Calculated properties

According to HSEsol, strontium selenogallate in Cccm has an energy of formation of -1.22 eV/atom. At the r²SCAN+D4 level, SiCCl3F3 in C2/m shows an energy of formation of -1.58 eV/atom. At the PBE+D3 level, Mg2GeSiO6 in R3 (R3 ordered phase, 12% dissimilar pairs) (remark: doubtful: it includes the strain energy of another functional's geometry) shows an energy of formation of -2.36 eV/atom. According to PET-OMat-S (machine-learned potential), MoVC2 in P-3m1 has an energy of formation of -0.15 eV/atom. At the GGA-PBE level, HfSiS in P4/nmm shows an energy of formation of -1.14 eV/atom. According to optB86b-vdW, rhodium oxyhydroxide in R3m has an energy of formation of -0.92 eV/atom. At the r²SCAN level, Li2TiP2 in P-3m1 shows an energy of formation of -0.90 eV/atom. According to rVV10, Nb3RuCN2 in I4mm has an energy of formation of -0.46 eV/atom. At the GGA-PBE level, KAgTe in I41/amd shows an energy of formation of -0.58 eV/atom. According to r²SCAN+rVV10, CsCuCl2 in R-3m has an energy of formation of -1.44 eV/atom. At the HSE level, ZnGeTeO6 in P312 shows an energy of formation of -1.31 eV/atom. At the GGA-PBE level, cubic perovskite RbYbF3 shows an energy of formation of -3.27 eV/atom.